Computed values

## gadolinium yttrium nitride (GdYN2) in P4/mmm, No. 123
DFT (LDA) results
remark: another spin order may be lower
net magnetic moment: 6.99 μB per formula unit

## TiNb3Te2Se4 in C2221, No. 20
DFT (r2SCAN) results
remark: the magnetic order is undecided
net magnetic moment: 0.00 μB per formula unit

## PdCoOTe in R3m, No. 160
DFT (r2SCAN) results
remark: another spin order may be lower
net magnetic moment: 2.66 μB per formula unit

## PbB2O3F2 in P31m
DFT (PBE) results
net magnetic moment: 0.00 μB per formula unit

## intermetallic Mg2NiSn in F-43m, No. 216
DFT (r2SCAN) results
net magnetic moment: 0.00 μB per formula unit

## strontium tin selenide (Sr2SnSe4) in Ama2, No. 40
r2SCAN+rVV10 results
net magnetic moment: 0.00 μB per formula unit

## Lu2SbO3Br3 in C2/m
r2SCAN+D4 results
net magnetic moment: 0.00 μB per formula unit

## Mg2WO5 in Cmcm
hybrid DFT (HSE06) results
net magnetic moment: 0.00 μB per formula unit

## W2IrB in Cmcm
DFT (PBE) results
net magnetic moment: 0.00 μB per formula unit

## NiGeO3 in R-3, No. 148
DFT (r2SCAN) results
remark: other calculations of this phase find no net moment
net magnetic moment: 2.0 μB per formula unit

## C14H20MnN2O10 in P-1, No. 2
DD-RSH-CAM results
net magnetic moment: 5.00 μB per formula unit

## indium chromium vanadium fluoride (InCrVF6) in P312, No. 149
r2SCAN+U results
net magnetic moment: 6.00 μB per formula unit